Calculated properties

We ran r²SCAN on CaFCl (space group P6<sub>3</sub>/mmc, #194) and found that its unit-cell volume is 108.4 Å³ and its number of atoms in the cell is 6.
When rock salt LaN (space group Fm-3m, #225) is calculated with PET-OMat-S (machine-learned potential), the unit cell volume is 149.5 Å³, the number of atoms in the cell is 8 and the volume per atom is 18.69 Å³.
When Na4Rh3VS8 (space group R-3m) is calculated with r²SCAN, the volume of the unit cell (hexagonal axes) is 853.9 Å³ and the number of atoms in the cell is 48.
When HgAs<sub>2</sub> (mercury arsenide) (space group P-3m1, #164) is calculated with r²SCAN+rVV10, the unit-cell volume (3 atoms) is 80.64 Å³.
When InGa<sub>6</sub>Sb<sub>7</sub> (indium gallium antimonide) (space group R3, #146) is calculated with SevenNet-0+D3(BJ) (machine-learned potential), the volume of the conventional unit cell (hexagonal axes, 42 atoms) is 1244 Å³ and the volume per atom is 29.61 Å³.
We ran r²SCAN on Li<sub>3</sub>TlF<sub>6</sub> (lithium thallium fluoride) (space group R3, #146) and found that its cell volume V (hexagonal axes, 30 atoms) is 324.6 Å³.
When MoRuP (molybdenum ruthenium phosphide) (space group P-62m, #189) is calculated with PET-OMat-S (machine-learned potential), the unit cell volume is 123.4 Å³ and the number of formula units Z is 3.
When Rb2PuF5 (space group Pnma) is calculated with r²SCAN+U, the cell volume is 601.3 Å³ and the number of atoms in the cell is 32.
We ran BEEF-vdW on ordered NaCaI<sub>1.5</sub>Br<sub>1.5</sub> (space group R3, #146) and found that its volume of the conventional unit cell (hexagonal axes) is 1102 Å³, its number of atoms in the cell is 30 and its volume per atom is 36.75 Å³.
We ran r²SCAN+D3(BJ) on beta-V<sub>2</sub>O<sub>5</sub> and found that its unit cell volume (14 atoms) is 157.0 Å³.
When intermetallic Cr<sub>8</sub>Ni (space group I4/mmm, #139) is calculated with r²SCAN+rVV10, the conventional cell volume (Z = 2) is 201.9 Å³.
When intermetallic InAl<sub>2</sub> (space group I4/mmm, #139) is calculated with PET-OMat-S (machine-learned potential), the cell volume is 121.5 Å³ and the number of atoms in the cell is 6.
We ran MACE-MPA-0 (machine-learned potential) on Hf2NbO6 (space group P-3m1) and found that its cell volume is 97.19 Å³ and its number of atoms in the cell is 9.
When PtAsTe (space group Pmn2<sub>1</sub>, #31) is calculated with r²SCAN, the unit cell volume (6 atoms) is 134.1 Å³ and the volume per atom is 22.36 Å³.
When Hf<sub>3</sub>Cr<sub>2</sub>GaN (hafnium chromium gallium nitride) (space group Fd-3m, #227) is calculated with r²SCAN, the unit cell volume (112 atoms) is 1766 Å³.
We ran BLYP on Cd<sub>3</sub>HgS<sub>2</sub>Se<sub>2</sub> (space group Pmm2, #25) and found that its cell volume V is 239.8 Å³ and its number of formula units Z is 1.
When AlB2-type TiB2 (space group P6/mmm) is calculated with WC, the conventional cell volume (Z = 1) is 25.38 Å³ and the volume per atom is 8.461 Å³.
We ran r²SCAN on ZnTe (space group F-43m) and found that its cell volume is 228.5 Å³, its number of formula units Z is 4 and its volume per atom is 28.56 Å³.
When Sr<sub>2</sub>Se<sub>3</sub> (strontium selenide) (space group I4<sub>1</sub>md, #109) is calculated with r²SCAN, the unit cell volume (20 atoms) is 569.1 Å³.
We ran PET-OMat-S+D3(BJ) (machine-learned potential) on ordered Hg<sub>0.25</sub>Mg<sub>0.75</sub>Se<sub>0.75</sub>Te<sub>0.25</sub> (space group P3m1, #156) and found that its volume of the conventional unit cell (8 atoms) is 225.1 Å³.
We ran PET-MAD-S 1.6 (machine-learned potential) on NaAgBr<sub>6</sub> (sodium silver bromide) (space group R-3, #148) and found that its unit cell volume (hexagonal axes, Z = 3) is 709.3 Å³ and its volume per atom is 29.56 Å³.
When BaPdPt<sub>2</sub>O<sub>6</sub> (barium palladium platinum oxide) (space group Cmmm, #65) is calculated with optB88-vdW, the cell volume V (20 atoms) is 265.0 Å³ and the volume per atom is 13.25 Å³.
When Mg<sub>3</sub>Ga<sub>2</sub>B<sub>10</sub> (magnesium gallium boride) (space group P6/mmm, #191) is calculated with r²SCAN, the volume of the conventional unit cell (15 atoms) is 140.1 Å³.
We ran r²SCAN on SrRu2P2 (space group I4/mmm) and found that its cell volume V is 184.3 Å³ and its number of atoms in the cell is 10.
When Ce<sub>3</sub>Cd<sub>2</sub>As<sub>6</sub> (cerium cadmium arsenide) (space group P-1, #2) is calculated with r²SCAN, the unit cell volume (Z = 4) is 1064 Å³ and the volume per atom is 24.19 Å³.
We ran r²SCAN on Zr<sub>2</sub>TiNi<sub>3</sub>PdAs<sub>4</sub> (space group Pm, #6) and found that its conventional cell volume (11 atoms) is 177.3 Å³ and its volume per atom is 16.12 Å³.
We ran r²SCAN on intermetallic LaAg (space group Pnma, #62) and found that its unit cell volume is 229.0 Å³, its number of formula units Z is 4 and its volume per atom is 28.62 Å³.
We ran DFT-LDA on LiAgIn<sub>2</sub>Te<sub>4</sub> (lithium silver indium telluride) (space group I-4, #82) and found that its unit cell volume is 499.9 Å³, its number of formula units Z is 2 and its volume per atom is 31.24 Å³.
When Zr<sub>2</sub>AlN (zirconium aluminum nitride) (space group R-3m, #166) is calculated with r²SCAN+rVV10, the cell volume (hexagonal axes) is 195.8 Å³ and the number of atoms in the cell is 12.
When Ba<sub>2</sub>WTiO<sub>6</sub> (barium tungsten titanium oxide) (space group Fm-3m, #225) is calculated with r²SCAN+rVV10, the cell volume is 516.4 Å³ and the number of formula units Z is 4.
When YAg4In (space group F-43m) is calculated with PET-OMat-S (machine-learned potential), the volume of the unit cell is 493.9 Å³ and the number of atoms in the cell is 24.
We ran r²SCAN+U+rVV10 on Ni<sub>3</sub>(Se<sub>2</sub>O<sub>7</sub>)(SeO<sub>4</sub>)<sub>2</sub> (space group C2/c, #15) and found that its cell volume is 1121 Å³ and its number of formula units Z is 4.